Simulation summary

Q: What does r2SCAN+U give for the lithium manganese tin chloride Li2MnSnCl6 [R3, no. 146]?
A: The density-of-states mass of conduction electrons is 2.0 m₀, the electron effective density of states (Nc) at 300 K is 7.1e+19 per cm³, the separation between the lowest conduction band and the next one of the same spin is 0.13 eV, the valence-band hole effective mass is 2.1 m₀, the DOS effective mass m*_DOS (holes) is 2.0 m₀ and the effective valence band density of states (300 K) is 7.1e+19 per cm³.

Task: estimate the r2SCAN+rVV10 result for stannite Cu2CdSnTe4.
Answer: density-of-states mass of conduction electrons 0.28 m₀, electron effective density of states (Nc) at 300 K 3.8e+18 per cm³, E_CB2 − E_CB1 1.49 eV, valence-band hole effective mass 0.54 m₀, DOS effective mass m*_DOS (holes) 1.3 m₀ and effective valence band density of states (300 K) 3.6e+19 per cm³